Computed values

Task: estimate the DFT (r2SCAN) result for Mg2Ni6C (Fm-3m).
Answer: energy above the convex hull 0.0 meV atom⁻¹, atomization energy per atom 4.51 eV/atom, density of states at the Fermi energy 0.09 per eV per atom, unenhanced Sommerfeld coefficient γ 1.98 mJ/(mol K²) and ρ 6.94 g cm⁻³

Q: What does r²SCAN+rVV10 give for Al(OH)2At·2H2O (C2/c)?
A: The S_vib(50 K) is 30 J/(mol K), the S_vib(100 K) is 66 J/(mol K), the S_vib(200 K) is 133 J/(mol K), the S_vib(298 K) is 192 J/(mol K), the S_vib(600 K) is 326 J/(mol K) and the S_vib(1000 K) is 444 J/(mol K).

Q: What does DFT (r2SCAN) give for MnPaO5 (C2/c)?
A: The energy above the convex hull is 202 meV atom⁻¹, the atomization energy per atom is 5.99 eV/atom, the density of states at the Fermi energy is 0.53 per eV per atom, the unenhanced Sommerfeld coefficient γ is 8.68 mJ/(mol K²), the ρ is 6.82 g cm⁻³ and the formation energy with SOC is -2.605 eV/atom.

Task: estimate the DFT (r2SCAN) result for YBi(PO4)2 (I-4m2).
Answer: heat capacity C_v at 50 K 32 J/(mol K), heat capacity C_v at 100 K 89 J/(mol K), heat capacity C_v at 200 K 160 J/(mol K), heat capacity C_v at 298 K 203 J/(mol K), heat capacity C_v at 600 K 262 J/(mol K) and heat capacity C_v at 1000 K 284 J/(mol K)

Task: estimate the PBEsol+DMFT result for Y3Ru4Sb (C2/m).
Answer: coefficient of the T-linear term in the electronic heat capacity 11.072 mJ/(mol K²)

Q: What does DFT (r2SCAN) give for Sc4RuGa3 (P4/mmm)?
A: The energy above the convex hull is 11 meV atom⁻¹, the atomization energy per atom is 4.55 eV/atom, the density of states at the Fermi energy is 0.35 per eV per atom, the unenhanced Sommerfeld coefficient γ is 6.64 mJ/(mol K²) and the ρ is 5.62 g cm⁻³.

Q: What does r²SCAN+U give for Cu2FeO4 (I4_1/amd)?
A: The energy above the convex hull is 65 meV atom⁻¹, the density of states at the Fermi energy is 0.44 per eV per atom, the unenhanced Sommerfeld coefficient γ is 7.28 mJ/(mol K²) and the ρ is 5.32 g cm⁻³.

Task: estimate the DFT (r2SCAN) result for Hf3CoNi2 (P4/mmm).
Answer: energy above the convex hull 82 meV atom⁻¹, atomization energy per atom 5.91 eV/atom, density of states at the Fermi energy 0.62 per eV per atom, unenhanced Sommerfeld coefficient γ 8.82 mJ/(mol K²), ρ 12.46 g cm⁻³ and formation energy with SOC -0.400 eV/atom

Task: estimate the DFT (r2SCAN) result for non-crystalline Fe0.71B0.23Ge0.06 (remark: a learned potential made the glass).
Answer: vibrational entropy at 300 K 2.98 k_B per atom and phonon zero-point energy 50.4 meV atom⁻¹

Task: estimate the DFT (r2SCAN) result for CdAl4P4Se (R3m).
Answer: heat capacity C_v at 50 K 43 J/(mol K), heat capacity C_v at 100 K 102 J/(mol K), heat capacity C_v at 200 K 180 J/(mol K), heat capacity C_v at 298 K 212 J/(mol K), heat capacity C_v at 600 K 239 J/(mol K) and heat capacity C_v at 1000 K 246 J/(mol K)

Task: estimate the DFT (r2SCAN) result for BaPd2Ga (Pmmn).
Answer: energy above the convex hull 0.0 meV atom⁻¹, atomization energy per atom 4.00 eV/atom, density of states at the Fermi energy 0.33 per eV per atom, unenhanced Sommerfeld coefficient γ 3.08 mJ/(mol K²) and ρ 7.37 g cm⁻³

Task: estimate the r²SCAN+rVV10 result for Zr2SeS3 (C2/m).
Answer: heat capacity C_v at 50 K 34.2 J/(mol K), heat capacity C_v at 100 K 80.4 J/(mol K), heat capacity C_v at 200 K 123.6 J/(mol K), heat capacity C_v at 298 K 136.8 J/(mol K), heat capacity C_v at 600 K 146.4 J/(mol K) and heat capacity C_v at 1000 K 148.2 J/(mol K)